formula; symmetry; theory; net moment per formula unit [μB]
SiB5C; Cm; r2SCANh; 0.00